{"compound": "ordered Au3In0.75Al0.25", "space_group": "No. 123", "method": "DFT-r2SCAN", "n(Al 3p) per atom summed over filled states": 2.4, "centre of gravity of the occupied Al 3p states with respect to the Fermi energy [eV]": -4.49}
{"compound": "AgXeF9", "space_group": "I4/m", "method": "r²SCAN+rVV10", "n(Ag 4d) per atom summed over filled states": 8.9, "normalized first moment of the occupied Ag 4d projected density of states about the VBM [eV]": -2.93, "n(Xe 5p) per atom summed over filled states": 2.2, "normalized first moment of the occupied Xe 5p projected density of states about the VBM [eV]": -8.11, "n(F 2p) per atom summed over filled states": 5.5, "normalized first moment of the occupied F 2p projected density of states about the VBM [eV]": -3.09}
{"compound": "Rb2PuZrSe4", "space_group": "P2/m", "method": "r²SCAN+rVV10", "n(Se 4p) per atom summed over filled states": 4.8, "centre of gravity of the occupied Se 4p states with respect to the Fermi energy [eV]": -3.67}
{"compound": "C6H15CdN9O3", "space_group": "Cc", "method": "r²SCAN+rVV10", "n(Cd 4d) per atom summed over filled states": 10, "normalized first moment of the occupied Cd 4d projected density of states about the VBM [eV]": -6.26, "n(C 2p) per atom summed over filled states": 2.8, "normalized first moment of the occupied C 2p projected density of states about the VBM [eV]": -4.85, "n(O 2p) per atom summed over filled states": 5.1, "normalized first moment of the occupied O 2p projected density of states about the VBM [eV]": -4.04}
{"compound": "Ba2Pd6InSb", "space_group": "R-3m", "method": "DFT-r2SCAN", "n(In 5p) per atom summed over filled states": 2.2, "centre of gravity of the occupied In 5p states with respect to the Fermi energy [eV]": -2.25, "n(Sb 5s) per atom summed over filled states": 1.5, "centre of gravity of the occupied Sb 5s states with respect to the Fermi energy [eV]": -10.15, "n(Sb 5p) per atom summed over filled states": 3.7, "centre of gravity of the occupied Sb 5p states with respect to the Fermi energy [eV]": -3.18}
{"compound": "NbSn5", "space_group": "No. 51", "method": "DFT-r2SCAN", "n(Nb 4d) per atom summed over filled states": 4.6, "centre of gravity of the occupied Nb 4d states with respect to the Fermi energy [eV]": -1.88, "n(Sn 5s) per atom summed over filled states": 1.5, "centre of gravity of the occupied Sn 5s states with respect to the Fermi energy [eV]": -6.91, "n(Sn 5p) per atom summed over filled states": 2.4, "centre of gravity of the occupied Sn 5p states with respect to the Fermi energy [eV]": -3.06}
{"compound": "C12H19CuN5O2S", "space_group": "No. 2", "method": "r²SCAN+rVV10", "n(Cu 3d) per atom summed over filled states": 9.3, "normalized first moment of the occupied Cu 3d projected density of states about the VBM [eV]": -3.02, "n(C 2p) per atom summed over filled states": 2.7, "normalized first moment of the occupied C 2p projected density of states about the VBM [eV]": -5.84, "n(O 2p) per atom summed over filled states": 4.4, "normalized first moment of the occupied O 2p projected density of states about the VBM [eV]": -4.88}
{"compound": "LaNi2Zn3", "space_group": "No. 191", "method": "DFT-r2SCAN", "n(Zn 3d) per atom summed over filled states": 10, "centre of gravity of the occupied Zn 3d states with respect to the Fermi energy [eV]": -7.42}